According to r2SCAN+rVV10, triclinic Ag4TeSe2 (P1, No. 1) has a total spin moment of 0.00 μB/formula unit.
According to PBE, L12 Ni3Pt has a magnetic moment per formula unit of 2.48 μB.
At the r2SCAN level, Sc2In3 (P4/m) (remark: the magnetic order is undecided) shows a net magnetic moment of 0.33 μB/formula unit.
At the r2SCAN level, cubic Ni8CdZn2Si13 (F-43m, No. 216) shows a magnetic moment of 0.00 μB per formula unit.
According to vdW-DF-cx, γ-gallium monoselenide has a total spin moment of 0.00 μB per formula unit.
At the r2SCAN+rVV10 level, hexagonal GdBrCl (P6_3mc, No. 186) shows a net moment m per formula unit of 0.00 μB.
At the r2SCAN level, Na2Ir2O7 (Imma) shows a total magnetic moment of 0.07 μB per formula unit.
At the r2SCAN+rVV10 level, Ba2SiSe3S (P21/m) shows a net moment of 0.00 μB/formula unit.
According to r2SCAN, orthorhombic TiAg2Au (Fmmm, No. 69) (remark: another spin order may be lower) has a net magnetic moment of 1.28 μB per formula unit.
At the r2SCAN level, ZrMn2B4 (Imm2) (remark: another spin order may be lower) shows a net magnetic moment of 4.75 μB per formula unit.
At the SOGGA level, tetragonal Mn4Al3Zn (I4/mmm, No. 139) (remark: another spin order may be lower) shows a net moment of 10.26 μB/formula unit.
At the PBEsol level, gamma-manganese(IV) oxide (C2/m, No. 12) (remark: not the ground state) shows a total magnetic moment of 3.00 μB per formula unit.
At the r2SCAN+rVV10 level, orthorhombic TlMnCrO4 (Pmmn, No. 59) (remark: the magnetic order is undecided) shows a magnetic moment of 0.00 μB/formula unit.
According to r2SCAN, monoclinic ReCd8Zn7Si16P32 (C2, No. 5) has a total magnetic moment of 0.00 μB per formula unit.
At the PBEsol+SOC level, cubic Np3Te4 (I-43d, No. 220) shows a total magnetic moment of 11.83 μB per formula unit.
According to PBEsol, orthorhombic BiSc4Se3 (Pmmm, No. 47) has a magnetic moment of 0.00 μB per formula unit.
At the PBEsol level, trigonal Ni9Al2Ge (P-3m1, No. 164) (remark: another spin order may be lower) shows a magnetic moment per formula unit of 1.4 μB.
At the r2SCAN level, orthorhombic Ba2Rh2Pb (Immm, No. 71) shows a total magnetic moment of 0.00 μB/formula unit.
According to PBE+U, Gd2Mo4Si5 (Ibam) (remark: another spin order may be lower) has a magnetic moment of 14.22 μB per formula unit.
According to r2SCAN, cubic HoCu2In (Fm-3m, No. 225) (remark: other calculations of this phase find no net moment) has a total magnetic moment of 3.71 μB/formula unit.
According to optB88-vdW+SOC, tetragonal GaPdMn2N (P4/mmm, No. 123) (remark: not the ground state) has a total spin moment per formula unit of 4.12 μB.
According to PBE+U, LiCuNiO2 (Pnma) (remark: another spin order may be lower) has a total spin moment of 2.0 μB/formula unit.
At the r2SCAN level, hexagonal AcPtBi (P6_3mc, No. 186) shows a total magnetic moment of 0.00 μB per formula unit.
At the HSE06 level, orthorhombic CsCu2NbSe4 (Ama2, No. 40) shows a magnetic moment of 0.00 μB/formula unit.
According to PBE, rhombohedral Zr4Ti2Zn9Al3 (R-3m, No. 166) has a net moment of 3.79 μB/formula unit.
According to r2SCAN, Pd3Pt2Au2 (P-1) has a total spin moment of 1.03 μB per formula unit.
At the LDA+U level, orthorhombic VCrO2Cl2 (Pmm2, No. 25) shows a magnetic moment of 5.00 μB per formula unit.
At the r2SCAN+D3(BJ) level, tetragonal Eu3Bi2S4F4 (I4/mmm, No. 139) shows a total spin moment of 20.59 μB/formula unit.
At the r2SCAN+rVV10 level, orthorhombic SrCdGe (Pnma, No. 62) shows a net moment of 0.00 μB/formula unit.
At the r2SCAN+rVV10 level, trigonal SrLa2ON2 (P3m1, No. 156) shows a magnetic moment per formula unit of 0.00 μB.
At the PBE level, double perovskite LiLa2RuO6 shows a total magnetic moment of 0.00 μB/formula unit.
According to PBEsol+SOC, cubic Cs2LiMoF6 (Fm-3m, No. 225) (remark: other calculations of this phase find no net moment) has a magnetic moment per formula unit of 2.99 μB.